Compound & Symmetry & Method & Remark & Result \\
\hline
Nb5Cu & Cmmm & PET-OMat-S (machine-learned potential) & - & unit cell volume (12 atoms) 208.6 Å³ \\
CdSiN2 & R3m & PBE+D4 & - & unit cell volume (hexagonal axes) 147.3 Å³; number of formula units Z 3 \\
rhombohedral NaClF6 & #148 & PBEsol & doubtful & unit cell volume (hexagonal axes, Z = 3) 324.8 Å³ \\
RbTaF6 & R-3m & PBE & - & unit cell volume (hexagonal axes) 449.3 Å³; number of atoms in the cell 24 \\
hexagonal Ta3CoB5 & #190 & r2SCAN & - & unit cell volume 177.1 Å³; number of atoms in the cell 18 \\
MnAu6 & P4/mmm & r2SCAN & - & unit cell volume 130.0 Å³; number of formula units Z 1 \\
orthorhombic NbRuAl & #63 & PBEsol & - & unit cell volume (Z = 4) 186.5 Å³; volume per atom 15.54 Å³ \\
cubic HfZrMnIr & #216 & r2SCAN & - & unit cell volume 267.5 Å³; number of formula units Z 4 \\
cubic perovskite strontium hafnium sulfide & - & LDA & - & unit cell volume (Z = 1) 115.1 Å³ \\
trigonal SbVAs2Cl2 & #156 & PBE+D3(BJ) & - & unit cell volume 124.4 Å³; number of atoms in the cell 6; volume per atom 20.73 Å³ \\
Pt2Sn3 & R-3c & r2SCAN & - & unit cell volume (hexagonal axes) 688.1 Å³; number of atoms in the cell 30 \\
tetragonal CaCu2Zn4 & #139 & r2SCAN & - & unit cell volume 212.8 Å³; number of formula units Z 2 \\
Pd5InAs & P4/mmm & PBEsol & - & unit cell volume 110.7 Å³; number of formula units Z 1 \\
hexagonal KBa7Ni8O24 & #187 & r2SCAN & - & unit cell volume 528.8 Å³; number of formula units Z 1 \\
trigonal In7GaSe4S4 & #156 & PET-OMat-S+D3(BJ) (machine-learned potential) & - & unit cell volume (16 atoms) 435.9 Å³; volume per atom 27.24 Å³ \\
triclinic silver(II) hexafluoroantimonate (AgSb2F12) & #2 & r2SCAN & - & unit cell volume 217.1 Å³; number of formula units Z 1 \\